crystal & space group & functional & maximum p-type thermoelectric figure of merit at 900 K (κ$_{L}$ scaled from 300 K) \\
\hline
BeZn$_{3}$Te$_{4}$ & P$\bar{4}$3m & derived from AMSET without the carriers' screening of phonons (r2SCAN's bands fitted to HSE06's, with spin-orbit coupling), and from the phonons' Boltzmann equation (r2SCAN+rVV10) & 0.32 \\
ordered In$_{0.5}$Ga$_{0.5}$N & I$\bar{4}$2d & derived from AMSET without the carriers' screening of phonons (r2SCAN's bands fitted to HSE06's, with spin-orbit coupling), and from the phonons' Boltzmann equation (r2SCAN) & 0.119 \\